Simulation summary

When MnRh2Al8 in Immm is calculated with r2SCAN, the average partial charge on manganese by Bader partitioning is -1.02 e, the average partial charge on rhodium by Bader partitioning is -4.24 e and the average partial charge on aluminum by Bader partitioning is 1.19 e. When SbO2F in C2/c is calculated with r2SCAN, the cV(298 K) is 0.438 J g⁻¹ K⁻¹.